Simulation summary

| formula | space group | system | theory | remark | result |
|---|---|---|---|---|---|
| α-pentatantalum trisilicide | - | - | r2SCAN | - | total DOS at the Fermi energy calculated with SOC 0.35 per eV per atom; cohesive energy including spin-orbit coupling 7.12 eV/atom |
| CaCm(PO4)2 | P-1 | - | r2SCAN | - | number of electrons in occupied 6d states per curium atom 1.2; centre of gravity of the filled curium 6d states with respect to the Fermi energy -3.65 eV; number of electrons in occupied 5f states per curium atom 6.9; centre of gravity of the filled curium 5f states with respect to the Fermi energy -1.26 eV; per-atom electron population of the occupied P(3p) states 1.0; mean energy of the filled phosphorus 3p states measured from the Fermi level -4.99 eV |
| Mg2ZnTe3 (magnesium zinc telluride) | Cmc2_1 | - | r2SCAN+rVV10 | - | calculated band gap E_g 2.7 eV |
| Cs2OsCl6 (caesium hexachloroosmate) | Fm-3m | - | r2SCAN+rVV10 | - | calculated E_g^dir 0.44 eV; calculated E_g (with SOC) 0.19 eV |
| intermetallic CaLaY2In4 | R-3m | - | r2SCAN | - | formation enthalpy -0.6 eV/atom |
| intermetallic KGa | Pnma | - | r2SCAN | - | smallest gallium–gallium separation d_min 2.40 Å; nearest-neighbour bond length d(K–Ga) 3.54 Å |
| zircon-type hafnium silicate (100) on top of cubic ErNiSb(100) | - | - | r2SCAN+rVV10 | - | ideal work of separation (W_sep) 1.52 J m-2; d_min (film–substrate) 2.20 Å; dipole potential step across the interface 0.400 eV |
| PdAuTeO6 | C2/c | calculated at 300 K | r2SCAN | - | median heat-carrier speed in the least thermally conductive direction 1.4 km s⁻¹; τ_median of heat carriers along the axis of smallest κ 25 ps |
| intermetallic Hf2FeZn | P4/mmm | - | r2SCAN | - | B_0 128 GPa |
| CaMgSb (calcium magnesium antimonide) | I4/mmm | - | r2SCAN | - | C33 99.41 GPa; C44 26.96 GPa; Poisson's ratio from the Hill-averaged bulk and shear moduli 0.218; longitudinal sound velocity v_l (polycrystalline) 4.824 km s⁻¹; polycrystalline transverse sound velocity 2.898 km s⁻¹; Θ_D (elastic) 319.0 K |
| CaYMg | P4/nmm | - | r2SCAN | - | per-atom electron population of the occupied Y(4d) states 2.3; mean energy of the filled yttrium 4d states measured from the Fermi level -1.00 eV |
| junction between sodium tantalate and AgTaxSb1−xO3 (x = 0.5) (substrate: NaTaO3(001)) | - | - | a dielectric-dependent hybrid + SOC | this method failed a lab check: barrier for electrons | conduction band offset (AgTa0.5Sb0.5O3 relative to NaTaO3) 0.044 eV |
| TiNb2Cu | P4mm | - | r2SCAN | metallic, and in good metals electrons carry most of the heat | B/G 3.17; v_l 5.28 km s⁻¹; transverse wave speed c_T 2.49 km s⁻¹; mean sound velocity v_m 2.80 km s⁻¹; Debye temp. 330 K; minimum phonon thermal conductivity 0.89 W m-1 K-1 |
| Sr3CoTa2O9 (strontium cobalt tantalum oxide) | P-3m1 | - | r2SCAN+U | - | asymptotic Curie temperature -3.3 K |
| SrZnOS (strontium zinc oxysulfide) | Pca2_1 | - | r2SCAN | - | E_above_hull 35 meV per atom; cohesive energy 4.28 eV/atom; density ρ 4.27 g/cm3 |
| intermetallic MgAgNiAl | F-43m | - | HSE06 | - | N(E) within ~0.2 eV of E_F 0.283 states/eV per atom; average Fermi velocity 11.53 10⁵ m/s; isotropic shear modulus μ (Hill approximation) 39.56 GPa; Hill-averaged Young's modulus 105.3 GPa; C11 135.1 GPa; C12 88.64 GPa |
| KRbAsOF5 | Imm2 | - | PBEsol | doubtful | hole effective mass m_h* harmonically averaged over directions 3.577 m_0 |
| WPdPt | Cmcm | - | r2SCAN | - | density ρ 17.93 g/cm3; average distance from each atom to its closest neighbor 2.735 Å; lattice parameter a 2.741 Å; lattice parameter b 14.61 Å; cell length c 4.488 Å; mean bond length between the Pt site and its 12 nearest neighbours 2.773 Å |
| filled skutterudite YbCo4P12 | - | - | r2SCAN | - | real permittivity ε′ at 633 nm 17; ε_2 at 633 nm 5.2 |
| BaTa2S6 | C2/m | - | r2SCAN+rVV10 | - | average electron effective mass 1.10 m_0 |
| Ba2Cu6P3 (barium copper phosphide) | P-62m | - | r2SCAN+rVV10 | - | modulus of rigidity (G) 22 GPa; Young's modulus E 57 GPa |
| KAm(NH2)4 | C2/c | - | r2SCAN | - | E_above_hull 8 meV per atom; cohesive energy 3.42 eV/atom; density ρ 3.54 g/cm3; DFT+SOC formation energy -0.507 eV/atom |
| BaAgScSe3 (barium silver scandium selenide) | P2_1/m | Zr_{Sc} | HSE06 | - | E(+/0) - E_VBM 1.28 eV; E_CBM - E(+/0) 0.13 eV |
| intermetallic Y3Ir2In4 | P-6 | - | r2SCAN | - | DOS(E_F) 0.57 per eV per atom |